Computed values

Q: What does the study of adsorption in HSE06+D4 (starting from r2SCAN's structures) give for the (111) face of cubic Sc3GaO6 (Ia-3, cubic)?
A: The ΔE_ads of H (HSE06-D4) is 0.76 eV.

Q: What does r2SCAN give for Mn4GaC2 (Cmcm)?
A: The DOS at the Fermi level is 0.38 per eV per atom.